At the r2SCAN level, V3Cr2B6 (space group Cmmm) shows an elastic constant (C44) of 234 GPa, an elastic constant (C55) of 280 GPa and an elastic constant (C66) of 245 GPa. According to r2SCAN, SrHfPt2Al (space group I-4m2) has an elastic constant (C11) of 129 GPa, an elastic constant (C12) of 93.6 GPa, an elastic constant (C13) of 81.8 GPa, an elastic constant (C33) of 150 GPa, an elastic constant (C44) of 34.6 GPa and an elastic constant (C66) of 49.7 GPa. At the r2SCAN+rVV10 level, C24H16Cd2N14O6 (space group #2) shows an elastic constant (C11) of 32.3 GPa, an elastic constant (C12) of 14.8 GPa, an elastic constant (C13) of 10.2 GPa, an elastic constant (C22) of 33.7 GPa, an elastic constant (C23) of 6.3 GPa and an elastic constant (C33) of 28.9 GPa. At the r2SCAN level, Ca2MgN2 (space group P21/c) shows an elastic constant (C44) of 67.5 GPa, an elastic constant (C55) of 44.4 GPa, an elastic constant (C66) of 49.6 GPa, an elastic constant (C15) of 24.8 GPa, an elastic constant (C25) of 42.2 GPa and an elastic constant (C35) of 7.4 GPa. At the r2SCAN level, La3Au2In3 (space group #189) shows an elastic constant (C11) of 86.7 GPa, an elastic constant (C12) of 52.6 GPa, an elastic constant (C13) of 55.5 GPa, an elastic constant (C33) of 78.5 GPa and an elastic constant (C44) of 38.0 GPa. At the r2SCAN level, TiFeSi2 (space group Pbam) shows an elastic constant (C11) of 308 GPa, an elastic constant (C12) of 79.5 GPa, an elastic constant (C13) of 69.1 GPa, an elastic constant (C22) of 336 GPa, an elastic constant (C23) of 104 GPa and an elastic constant (C33) of 350 GPa. At the r2SCAN level, Mg4Pt2AgAu (space group #166) shows an elastic constant (C11) of 177 GPa, an elastic constant (C12) of 79.4 GPa, an elastic constant (C13) of 61.2 GPa, an elastic constant (C33) of 195 GPa, an elastic constant (C44) of 29.7 GPa and an elastic constant (C14) of -25.5 GPa. According to r2SCAN, Ca3ZnGa2 (space group #65) has an elastic constant (C44) of 42.4 GPa, an elastic constant (C55) of 42.7 GPa and an elastic constant (C66) of 12.9 GPa. At the r2SCAN+rVV10 level, NdAuSb2 (space group #129) shows an elastic constant (C11) of 129 GPa, an elastic constant (C12) of 57.7 GPa, an elastic constant (C13) of 60.2 GPa, an elastic constant (C33) of 98.2 GPa, an elastic constant (C44) of 31.2 GPa and an elastic constant (C66) of 45.1 GPa. According to r2SCAN+rVV10, Ag2CdSnSeS3 (space group #8) has an elastic constant (C46) of 0.1 GPa. At the r2SCAN+U level, Cs2LiMnO4 (space group Cmc21) shows an elastic constant (C44) of 6.5 GPa, an elastic constant (C55) of 8.0 GPa and an elastic constant (C66) of 11.4 GPa. According to r2SCAN+U, LaFeO3 perovskite (space group #62) has an elastic constant (C44) of 94.1 GPa, an elastic constant (C55) of 78.2 GPa and an elastic constant (C66) of 99.3 GPa. At the r2SCAN level, MnInAlS4 (space group #74) shows an elastic constant (C44) of 50.4 GPa, an elastic constant (C55) of 46.2 GPa and an elastic constant (C66) of 25.5 GPa. According to r2SCAN, Ca2Mg5Si8O22(OH)2 (space group C2/m) has an elastic constant (C11) of 116 GPa, an elastic constant (C12) of 53.0 GPa, an elastic constant (C13) of 53.7 GPa, an elastic constant (C22) of 196 GPa, an elastic constant (C23) of 52.9 GPa and an elastic constant (C33) of 192 GPa. At the r2SCAN+rVV10 level, C7H7CoNO6 (space group #15) shows an elastic constant (C46) of -2.1 GPa. At the r2SCAN level, HfPd2Au2 (space group C2/m) shows an elastic constant (C46) of 2.5 GPa. At the r2SCAN level, Sc6GeSe5 (space group #12) shows an elastic constant (C46) of 20.0 GPa. At the r2SCAN level, PtAu2Sn6 (space group P-31m) shows an elastic constant (C11) of 111 GPa, an elastic constant (C12) of 69.2 GPa, an elastic constant (C13) of 70.6 GPa, an elastic constant (C33) of 81.6 GPa, an elastic constant (C44) of 44.5 GPa and an elastic constant (C15) of -12.5 GPa. According to r2SCAN+rVV10, CaLa3As4 (space group Pm-3m) has an elastic constant (C11) of 138 GPa, an elastic constant (C12) of 28.8 GPa and an elastic constant (C44) of 19.5 GPa. At the r2SCAN level, Pd5B (space group #14) shows an elastic constant (C11) of 238 GPa, an elastic constant (C12) of 148 GPa, an elastic constant (C13) of 142 GPa, an elastic constant (C22) of 223 GPa, an elastic constant (C23) of 144 GPa and an elastic constant (C33) of 229 GPa. According to r2SCAN, Cu2SiSe3 (space group #44) has an elastic constant (C44) of 43.9 GPa, an elastic constant (C55) of 41.0 GPa and an elastic constant (C66) of 19.9 GPa. At the r2SCAN level, La7In3 (space group #71) shows an elastic constant (C44) of 17.6 GPa, an elastic constant (C55) of 15.8 GPa and an elastic constant (C66) of 21.3 GPa. According to r2SCAN, Ta2TeSe2 (space group #11) has an elastic constant (C46) of 10.6 GPa. At the r2SCAN level, CdO (space group P42/mnm) shows an elastic constant (C11) of 89.0 GPa, an elastic constant (C12) of 82.4 GPa, an elastic constant (C13) of 102 GPa, an elastic constant (C33) of 164 GPa, an elastic constant (C44) of 15.1 GPa and an elastic constant (C66) of 27.0 GPa.